Computed values

triclinic Fe5Nb(PO4)6 in P1 by r2SCAN+U => elastic constant (C24) -6.0 GPa, elastic constant (C25) 0.7 GPa, elastic constant (C26) -22.6 GPa, elastic constant (C34) -13.0 GPa, elastic constant (C35) -19.3 GPa, elastic constant (C36) -4.8 GPa
T2-phase Ta5GeB2 by DFT-r2SCAN => shear modulus 168 GPa, Young's modulus 412 GPa
orthorhombic strontium gadolinium oxide SrGd2O4 in Pnma by Boltzmann equation in the hybrid HSE06 => share of the lattice thermal conductivity that is tunnelling between modes at 300 K by the Boltzmann equation in HSE06 18.96 %, mean width of the phonons, as a share of their frequency, at 300 K by the Boltzmann equation in HSE06 4.17 %
monoclinic Cu6Zn2Ga intermetallic in C2/m by DFT-r2SCAN => quadrupole coupling size (Ga) 6.66 MHz, highest NQR line (Ga) 3.43 MHz
monoclinic yttrium mercury oxide Y2HgO4 in C2/m by DFT-r2SCAN => mean Bader charge (Y) 2.23 e, mean Bader charge (Hg) 0.86 e, mean Bader charge (O) -1.33 e
Mn3Si4 in I4/mmm, spins alternating (110) planes by DFT-PBEsol => density of states within about 0.4 eV of the Fermi level 0.637 states/eV per atom, energy relative to the ferromagnetic start -0.21 meV per Mn atom
half-Heusler ScAuSn in F-43m by DFT-r2SCAN => largest longitudinal e 0.27 C/m², largest longitudinal d 2.2 pC/N, largest shear d 3.8 pC/N, size of hydrostatic d 0.0 pC/N, largest longitudinal g 12.3 mV m/N, largest thickness coupling k2 0.2 %
rhombohedral MoTeSe in R3m by r2SCAN+rVV10 => exfoliation energy 24.0 meV/Å², exfoliation energy 81 meV/atom, exfoliation energy from a better stacking 24.3 meV/Å², layer step in vacuum level 0.79 eV, layer thickness between outermost nuclei 3.45 Å
tetragonal LaNi2SbAs in P4/nmm by DFT-r2SCAN => mean interband ε2 from 800 to 2500 nm 33
triclinic barium lead gallium oxide BaPb3Ga4O10 in P1 by DFT-PBEsol => elastic Debye temperature 267.8 K
tetragonal MgIrAgIn intermetallic in P42/mmc by DFT-r2SCAN => volume 17.0 Å³/atom
hexagonal La4VOSe6 in P63mc by DFT-r2SCAN => switching barrier upper bound 141 meV/atom, polar well depth upper bound 141 meV/atom, ideal switching field upper bound 126 MV/cm, non-polar reference's energy above the crystal 141 meV/atom